GdSc<sub>2</sub>ZnN [P4/mmm, No. 123] | r²SCAN | unit cell volume 93.64 Å³ | number of formula units Z 1
TiNbRu<sub>2</sub> [C2/m, No. 12] | HSE06 | unit cell volume 119.2 Å³ | number of atoms in the cell 8 | volume per atom 14.90 Å³
Ti<sub>4</sub>ZnInC<sub>2</sub> [P-6m2, No. 187] | rVV10+U | unit cell volume (Z = 1) 120.8 Å³
MgHf3N [R-3m] | SevenNet-0 (machine-learned potential) | unit cell volume (hexagonal axes, 15 atoms) 276.7 Å³
cubic LaAlO<sub>3</sub> | PET-OMat-S (machine-learned potential) | unit cell volume (5 atoms) 55.31 Å³ | volume per atom 11.06 Å³
RuCuSn [P4/nmm, No. 129] | PBEsol | unit cell volume 90.71 Å³ | number of formula units Z 2
Hg3S2Te [P63mc] | PBEsol | unit cell volume (12 atoms) 338.9 Å³
GaPbIO<sub>6</sub> [P312, No. 149] | BLYP | unit cell volume (Z = 1) 134.5 Å³
sudburyite (PdSb) [P63/mmc] | PBEsol | unit cell volume (4 atoms) 80.64 Å³
PbSnS2 [Amm2] | rev-vdW-DF2 | unit cell volume 211.3 Å³ | number of formula units Z 2
BaSb<sub>2</sub>Se<sub>4</sub> [P2<sub>1</sub>/c, No. 14] | r²SCAN | unit cell volume 1713 Å³ | number of formula units Z 8
Ti<sub>2</sub>Cu<sub>3</sub>Ni [Cmmm, No. 65] | HSE06 | unit cell volume (Z = 2) 158.0 Å³